Computed values

Compound, Symmetry, Theory, Theoretical smallest valence-to-conduction band separation at the same k-point [eV]
Tl₂CeP₂S₇, "P2₁/c, No. 14", HSE06, 3.13